Computed values

compound	symmetry	system	experiment	theory	result
Sn5PSe4	I4/mmm	-	-	r²SCAN+rVV10	energy above hull 68 meV/atom; cohesive energy 3.50 eV/atom; states at Fermi level 0.27 per eV per atom; unenhanced Sommerfeld coefficient 6.3 mJ/(mol K²); density 6.09 g/cm³; formation energy with spin-orbit coupling -0.319 eV/atom
Ta<sub>5</sub>W<sub>4</sub>Al	No. 123	-	-	r2SCAN	energy above hull 40 meV/atom; cohesive energy 7.66 eV/atom; states at Fermi level 0.50 per eV per atom; unenhanced Sommerfeld coefficient 11.7 mJ/(mol K²); density 16.49 g/cm³; formation energy with spin-orbit coupling -0.132 eV/atom
Ti<sub>2</sub>Ag	No. 139	-	-	PBEsol+DMFT	electronic heat capacity coefficient γ 5.220 mJ/(mol K²)
Hf<sub>2</sub>SnC	No. 160	-	Hf2SnC (P63/mmc): density = 11.8 g/cm³	r2SCAN	energy above hull 18 meV/atom; cohesive energy 6.71 eV/atom; states at Fermi level 0.32 per eV per atom; unenhanced Sommerfeld coefficient 3.04 mJ/(mol K²); density 11.67 g/cm³; formation energy with spin-orbit coupling -0.815 eV/atom
ZnO<sub>3</sub>H<sub>4</sub>	No. 1	-	-	a learned potential, harmonic, on a structure that the potential relaxed and DFT didn't	zero-point energy by a learned potential 192.3 meV per atom; vibrational entropy at 298 K by a learned potential 119.2 J/(mol K)
PtCo<sub>3</sub>	No. 221	-0.8% biaxial strain in the (110) plane	-	PBEsol+DMFT	electronic heat capacity coefficient γ 57.48 mJ/(mol K²)
LaAu<sub>9</sub>Ga<sub>3</sub>	No. 12	-	-	r2SCAN	energy above hull 35 meV/atom; cohesive energy 3.66 eV/atom; states at Fermi level 0.31 per eV per atom; unenhanced Sommerfeld coefficient 9.6 mJ/(mol K²); density 14.63 g/cm³; formation energy with spin-orbit coupling -0.335 eV/atom
NaFeP	No. 129	(101) face, 13.1 Å film	-	PBEsol+DMFT	electronic heat capacity coefficient γ 8.202 mJ/(mol K²)